With SevenNet-0 (machine-learned potential), we obtain for HfCuRhIn [F-43m] a unit-cell volume of 270.8 Å³ and a number of atoms in the cell of 16.
Calculations on GaAl2N3 [P-3m1] with SevenNet-0 (machine-learned potential) yield a unit-cell volume of 52.02 Å³ and a number of atoms in the cell of 6.
Calculations on Ta2W3TiC6 [P4mm] with PBEsol yield a unit-cell volume of 125.2 Å³ and a number of atoms in the cell of 12.
With PBE, we obtain for ordered KCl0.5Br0.5 [P4/mmm] a unit-cell volume of 140.5 Å³ and a number of atoms in the cell of 4.
With PBEsol, we obtain for CdAs2 [I4122] a unit-cell volume of 296.7 Å³ and a number of atoms in the cell of 12.
Calculations on Li3ClI2 [Imm2] with HSE06 yield a unit-cell volume (Z = 2) of 339.5 Å³.
With PBEsol, we obtain for Zn3Hg3Se5Te [P3m1] a unit-cell volume (Z = 1) of 316.5 Å³ and a volume per atom of 26.37 Å³.
With PBEsol, we obtain for AsTaO4 [Pc] a unit-cell volume of 152.6 Å³ and a number of atoms in the cell of 12.
With r2SCAN, we obtain for Ti4Mn3Ir [Pmmm] a unit-cell volume of 109.9 Å³ and a number of atoms in the cell of 8.
With SevenNet-0 (machine-learned potential), we obtain for Ba2MgO3 [Immm] a unit-cell volume of 211.6 Å³ and a number of atoms in the cell of 12.
Calculations on FeNb2O7 [P-1] with r2SCAN+U+rVV10 yield a unit-cell volume (Z = 4) of 574.8 Å³ and a volume per atom of 14.37 Å³.
With r2SCAN+rVV10, we obtain for Ta3SiBi2 [C2/m] a unit-cell volume of 3148 Å³ and a number of atoms in the cell of 144.